Simulation summary

Formula & Symmetry & Theory & V_zz at the H nucleus [×10²¹ V/m²] & H-site field-gradient asymmetry parameter & Modulus of the hydrogen nuclear quadrupole coupling e²Qq/h [MHz] & Highest pure quadrupole resonance frequency of hydrogen [MHz] & V_zz at the B nucleus [×10²¹ V/m²] & B-site field-gradient asymmetry parameter \\
\hline
Na2BO3H & Pnma & DFT-r2SCAN & 1.82 & 0.09 & 0.126 & 0.097 & 2.59 & 0.53 \\